Computed values

Crystal & Space group & Theory & Color coordinate L* & CIE 1976 a* coordinate & CIELAB yellow-blue coordinate b* & CIELAB chroma C* \\
\hline
Al11Co4 & P-1, no. 2 & r2SCAN meta-GGA & 76 & 1 & 0.00 & 1 \\